Calculated properties

Mo4C3 (I4/mmm); r²SCAN; volume of the unit cell (14 atoms) 158.8 Å³; volume per atom 11.34 Å³
Pt2AuAg (Pmm2); PBEsol; volume of the unit cell (4 atoms) 63.19 Å³